{"compound": "YScIn", "space_group": "#194", "method": "r2SCAN", "width of the magnon spectrum [meV]": 523}